DFT results

LaAuGe (space group P63mc)
functional: DFT (r2SCAN)
vibrational free energy (50 K): 19 meV/atom
vibrational free energy (100 K): 12 meV/atom
vibrational free energy (200 K): -17 meV/atom
vibrational free energy (298 K): -58 meV/atom
vibrational free energy (600 K): -226 meV/atom
vibrational free energy (1000 K): -509 meV/atom

NaLa2TaO6 (space group P21/c)
functional: DFT (r2SCAN)
vibrational free energy (50 K): 56 meV/atom
vibrational free energy (100 K): 54 meV/atom
vibrational free energy (200 K): 42 meV/atom
vibrational free energy (298 K): 22 meV/atom
vibrational free energy (600 K): -78 meV/atom
vibrational free energy (1000 K): -267 meV/atom

CuO$_7$Si$_2$Sr$_2$ (space group P$\bar{4}$2$_1$m)
functional: DFT (r2SCAN)
vibrational free energy (50 K): 75 meV/atom
vibrational free energy (100 K): 73 meV/atom
vibrational free energy (200 K): 62 meV/atom
vibrational free energy (298 K): 44 meV/atom
vibrational free energy (600 K): -46 meV/atom
vibrational free energy (1000 K): -219 meV/atom

Er$_2$O$_2$Se (space group P$\bar{3}$m1)
functional: DFT (r2SCAN)
vibrational free energy (50 K): 47 meV/atom
vibrational free energy (100 K): 44 meV/atom
vibrational free energy (200 K): 30 meV/atom
vibrational free energy (298 K): 7 meV/atom
vibrational free energy (600 K): -104 meV/atom
vibrational free energy (1000 K): -308 meV/atom

Ba$_2$CaCuF$_{14}$Ga$_2$ (space group C2/c)
functional: DFT (r2SCAN)
vibrational free energy (50 K): 48 meV/atom
vibrational free energy (100 K): 46 meV/atom
vibrational free energy (200 K): 33 meV/atom
vibrational free energy (298 K): 10 meV/atom
vibrational free energy (600 K): -97 meV/atom
vibrational free energy (1000 K): -298 meV/atom

ScSe$_2$Tl (space group R$\bar{3}$m)
functional: r2SCAN+rVV10
vibrational free energy (50 K): 22 meV/atom
vibrational free energy (100 K): 15 meV/atom
vibrational free energy (200 K): -13 meV/atom
vibrational free energy (298 K): -52 meV/atom
vibrational free energy (600 K): -214 meV/atom
vibrational free energy (1000 K): -490 meV/atom

CrO$_6$PdTi (space group P4$_2$nm)
functional: DFT (r2SCAN)
vibrational free energy (50 K): 74 meV/atom
vibrational free energy (100 K): 73 meV/atom
vibrational free energy (200 K): 67 meV/atom
vibrational free energy (298 K): 54 meV/atom
vibrational free energy (600 K): -21 meV/atom
vibrational free energy (1000 K): -174 meV/atom

M'-O$_4$TaY (space group P2/c)
functional: DFT (r2SCAN)
vibrational free energy (50 K): 68 meV/atom
vibrational free energy (100 K): 67 meV/atom
vibrational free energy (200 K): 58 meV/atom
vibrational free energy (298 K): 42 meV/atom
vibrational free energy (600 K): -43 meV/atom
vibrational free energy (1000 K): -211 meV/atom

C$_{14}$H$_{10}$HgN$_6$S$_2$ (space group C2/c)
functional: r2SCAN+rVV10
vibrational free energy (50 K): 184 meV/atom
vibrational free energy (100 K): 182 meV/atom
vibrational free energy (200 K): 173 meV/atom
vibrational free energy (298 K): 161 meV/atom
vibrational free energy (600 K): 101 meV/atom
vibrational free energy (1000 K): -17 meV/atom

NiO$_4$SnZn (space group Imma)
functional: r2SCAN+U
vibrational free energy (50 K): 65 meV/atom
vibrational free energy (100 K): 64 meV/atom
vibrational free energy (200 K): 56 meV/atom
vibrational free energy (298 K): 41 meV/atom
vibrational free energy (600 K): -43 meV/atom
vibrational free energy (1000 K): -210 meV/atom

CaLa$_2$Te$_4$ (space group P2/m)
functional: r2SCAN+rVV10
vibrational free energy (50 K): 18 meV/atom
vibrational free energy (100 K): 10 meV/atom
vibrational free energy (200 K): -19 meV/atom
vibrational free energy (298 K): -60 meV/atom
vibrational free energy (600 K): -231 meV/atom
vibrational free energy (1000 K): -518 meV/atom

CaCuIrO$_5$ (space group P1)
functional: DFT (r2SCAN)
vibrational free energy (50 K): 63 meV/atom
vibrational free energy (100 K): 61 meV/atom
vibrational free energy (200 K): 51 meV/atom
vibrational free energy (298 K): 33 meV/atom
vibrational free energy (600 K): -59 meV/atom
vibrational free energy (1000 K): -236 meV/atom

F$_6$FeIn (space group P$\bar{3}$1c)
functional: r2SCAN+U
vibrational free energy (50 K): 52 meV/atom
vibrational free energy (100 K): 50 meV/atom
vibrational free energy (200 K): 38 meV/atom
vibrational free energy (298 K): 17 meV/atom
vibrational free energy (600 K): -85 meV/atom
vibrational free energy (1000 K): -279 meV/atom

Cu$_3$STaTe$_3$ (space group R3m)
functional: r2SCAN+rVV10
vibrational free energy (50 K): 27 meV/atom
vibrational free energy (100 K): 22 meV/atom
vibrational free energy (200 K): -1 meV/atom
vibrational free energy (298 K): -35 meV/atom
vibrational free energy (600 K): -181 meV/atom
vibrational free energy (1000 K): -436 meV/atom

F$_2$MnO (space group P2$_1$/c)
functional: r2SCAN+U
vibrational free energy (50 K): 52 meV/atom
vibrational free energy (100 K): 49 meV/atom
vibrational free energy (200 K): 35 meV/atom
vibrational free energy (298 K): 13 meV/atom
vibrational free energy (600 K): -97 meV/atom
vibrational free energy (1000 K): -298 meV/atom

BiF$_3$ (space group Pnma)
functional: DFT (r2SCAN)
vibrational free energy (50 K): 37 meV/atom
vibrational free energy (100 K): 34 meV/atom
vibrational free energy (200 K): 17 meV/atom
vibrational free energy (298 K): -10 meV/atom
vibrational free energy (600 K): -133 meV/atom
vibrational free energy (1000 K): -357 meV/atom